Crystal, Space group, System, Functional, Remark, Result
tin telluride (SnTe), "Pnma, No. 62", "Te-site I, in the growth that favours it most", r2SCAN+rVV10 with HSE06 band edges, -, formation energy with Fermi level at valence band top (charge +1) 0.34 eV; formation energy with Fermi level at valence band top (charge 0) 0.81 eV
TiRhCuSn, "F4̄3m, No. 216", -, DFT-HSE06, -, computed least direct gap 1.51 eV; computed band gap with spin-orbit coupling 0.29 eV; computed least direct gap with spin-orbit coupling 1.46 eV
Bi₂NiS₅, "P2/m, No. 10", -, r2SCAN+rVV10, -, volume 23.0 Å³/atom
amorphous La44Hf28Sr28 oxide, -, -, r2SCAN+rVV10, a learned potential made the glass; this method failed its lab check; its conductivities tend to be low, Allen-Feldman thermal conductivity (100 K) 0.413 W/(m K); Allen-Feldman thermal conductivity (150 K) 0.535 W/(m K); Allen-Feldman thermal conductivity (200 K) 0.615 W/(m K); Allen-Feldman thermal conductivity (250 K) 0.667 W/(m K); Allen-Feldman thermal conductivity (400 K) 0.743 W/(m K); Allen-Feldman thermal conductivity (500 K) 0.764 W/(m K)